[r²SCAN] Hg2Sr3 (#127): unit cell volume = 363.9 Å³, number of formula units Z = 2, volume per atom = 36.39 Å³
[r²SCAN] Ba2O10Ru3 (#12): unit cell volume = 778.8 Å³, number of formula units Z = 4
[PBE] hafnium(IV) sulfide (#122): unit cell volume = 390.2 Å³, number of formula units Z = 4
[r²SCAN] Be9Co2Si (#115): unit cell volume = 96.72 Å³, number of atoms in the cell = 12
[r²SCAN] Ge2K6Pd (#166): unit cell volume (hexagonal axes, Z = 3) = 959.8 Å³
[r²SCAN+D3] CF6OS2 (#1): unit cell volume (Z = 1) = 153.9 Å³
[LDA] Ag2CdHgAs2S6 (P1): unit cell volume = 247.1 Å³, number of formula units Z = 1
[r²SCAN+rVV10] AlReSi (#5): unit cell volume = 401.4 Å³, number of formula units Z = 10
[PBE] Al6GeSi (#187): unit cell volume = 133.6 Å³, number of formula units Z = 1
[PET-OMAD-S (machine-learned potential)] AuSe2 (#194): unit cell volume = 143.2 Å³, number of formula units Z = 2
[PBEsol] Hg2S5Zn3 (#8): unit cell volume = 431.8 Å³, number of formula units Z = 2, volume per atom = 21.59 Å³
[r²SCAN+U] brannerite O6Ti2U: unit cell volume (18 atoms) = 226.4 Å³